First-principles data

| compound | space group | functional | magnetization M [μB/atom] |
|---|---|---|---|
| BiAlO₃ | Cc, no. 9 | DFT-r2SCAN | 0.00 |
| CoNi2 | Immm | DFT-r2SCAN | 1.09 |
| Ra2HgSn | Pmma | DFT-r2SCAN | 0.00 |
| Cs₂ZnInBi₂ | Ibam, no. 72 | r²SCAN+rVV10 | 0.00 |